Simulation summary

| crystal | symmetry | method | result |
|---|---|---|---|
| NaMo<sub>2</sub>O<sub>4</sub> | P-1, no. 2 | r2SCAN+U | magnetic moment 1.00 μB/formula unit |
| Sr<sub>2</sub>MgOsO<sub>6</sub> | I4/m, no. 87 | r²SCAN | total magnetic moment per formula unit 2.0 μB |
| LiSbS2 | C2/m | r²SCAN | total spin moment per formula unit 0.00 μB |
| InSnTe | R-3m, no. 166 | r2SCAN+rVV10 | total magnetic moment per formula unit 0.00 μB |
| Rb3Ag2O4 | Cmcm | r²SCAN | magnetic moment per formula unit 0.00 μB |
| Y2Mo4O15 | P21/c | r²SCAN | net moment per formula unit 0.00 μB |
| L12 Fe<sub>3</sub>Ga | Pm-3m, no. 221 | WC | total magnetic moment 6.91 μB/formula unit |
| CoUI6 | P-1 | r2SCAN+U+rVV10 | total spin moment 0.00 μB per formula unit |